DFT results

Task: estimate the DFT-r2SCAN result for La2RhPt3Sb4 (P-4m2).
Answer: σ$_{abs}$/V for a small spherical nanoparticle in water at λ = 400–700 nm 17 μm²/μm³ and σ$_{abs}$/V for a small spherical nanoparticle in water at λ = 700–1350 nm 6.9 μm²/μm³

Task: estimate the DFT-r2SCAN result for Y2CoIn (P4/mmm).
Answer: σ$_{abs}$/V for a small spherical nanoparticle in water at λ = 400–700 nm 12 μm²/μm³ and σ$_{abs}$/V for a small spherical nanoparticle in water at λ = 700–1350 nm 6.5 μm²/μm³

Task: estimate the r²SCAN+rVV10 result for monoclinic Ba$_3$Bi$_4$Zn$_2$ (C2/m, #12).
Answer: σ$_{abs}$/V for a small spherical nanoparticle in water at λ = 400–700 nm 12 μm²/μm³ and σ$_{abs}$/V for a small spherical nanoparticle in water at λ = 700–1350 nm 5.6 μm²/μm³

Task: estimate the DFT-r2SCAN result for Ca2NiPtSn4 (Amm2).
Answer: σ$_{abs}$/V for a small spherical nanoparticle in water at λ = 400–700 nm 15 μm²/μm³ and σ$_{abs}$/V for a small spherical nanoparticle in water at λ = 700–1350 nm 6.7 μm²/μm³

Task: estimate the DFT-r2SCAN result for orthorhombic Al$_4$PdPtY$_2$ (Amm2, #38).
Answer: σ$_{abs}$/V for a small spherical nanoparticle in water at λ = 400–700 nm 18 μm²/μm³ and σ$_{abs}$/V for a small spherical nanoparticle in water at λ = 700–1350 nm 5.3 μm²/μm³

Q: What does DFT-r2SCAN give for tetragonal IrRuScSi$_2$ (I$\bar{4}$m2, #119)?
A: The σ$_{abs}$/V for a small spherical nanoparticle in water at λ = 400–700 nm is 16 μm²/μm³ and the σ$_{abs}$/V for a small spherical nanoparticle in water at λ = 700–1350 nm is 7.1 μm²/μm³.

Q: What does DFT-r2SCAN give for tetragonal Al$_2$BaIrMg (P4/mmm, #123)?
A: The σ$_{abs}$/V for a small spherical nanoparticle in water at λ = 400–700 nm is 10 μm²/μm³ and the σ$_{abs}$/V for a small spherical nanoparticle in water at λ = 700–1350 nm is 4.0 μm²/μm³.

Q: What does DFT-r2SCAN give for cubic AlPdRuZn (F$\bar{4}$3m, #216)?
A: The σ$_{abs}$/V for a small spherical nanoparticle in water at λ = 400–700 nm is 19 μm²/μm³ and the σ$_{abs}$/V for a small spherical nanoparticle in water at λ = 700–1350 nm is 7.0 μm²/μm³.